DFT results

Calculations on SbB3O6 [C2, monoclinic] with G0W0@r²SCAN yield a calculated band gap by G0W0 of 6.56 eV.
Calculations on Ga(SH)S [Pna21, orthorhombic] with G0W0@r²SCAN yield a calculated band gap by G0W0 of 4.38 eV.
With G0W0@r²SCAN, we obtain for CsBiCdTe3 [Cmcm] (atoms: as cut, against: water) a calculated band gap by G0W0 of 1.51 eV.